Computed values

According to DFT-PBEsol, GaAl4PAs4 (R3m) has a conventional cell volume (hexagonal axes) of 670.9 Å³ and a number of formula units Z of 3.